At the r2SCAN+D4 level, BrISe (space group Pna2₁, No. 33) shows an atomic volume of 36.9 Å3/atom.
According to PET-OMat-S (machine-learned potential), As₇B₆Sc (space group R3, No. 146) (fixed AlB₆As₇ cell) has a Hill-averaged shear modulus G_H of 54.86 GPa, a Young's modulus (Voigt–Reuss–Hill average) of 143.1 GPa, a c11 of 184.4 GPa, a c12 of 81.07 GPa, a c13 of 84.03 GPa and a c33 of 235.3 GPa.
According to r2SCAN, CuAuAgIn (space group P21/m) (2 + 2 superlattice) (remark: doubtful: it includes the strain energy of another functional's geometry) has an E_f of -0.04 eV per atom.
At the BSE on r2SCAN level, Cs₃F₁₆O₂P₃ (space group P1̄, No. 2) (element: O) shows a BSE core-exciton binding energy of the first O K-edge peak of 7.2 eV and an O K-edge linear dichroism of 16.84 Mb.